According to r²SCAN+rVV10 with HSE06 band edges, monolayer ZnPS3 stacked on monolayer MoS2 has an electron barrier from the lower sheet into the upper of 0.797 eV.
According to r²SCAN+rVV10 with HSE06 band edges, monolayer HfS2 stacked on monolayer SiH has an electron barrier from the lower sheet into the upper of -2.25 eV.
According to r²SCAN+rVV10 with HSE06 band edges, ZrNI on PbI2 has an electron barrier from the lower sheet into the upper of 0.0455 eV.
At the r²SCAN+rVV10 with HSE06 band edges level, monolayer ZrSSe stacked on monolayer Mo0.25W0.75S2 shows an electron barrier from the lower sheet into the upper of -0.984 eV.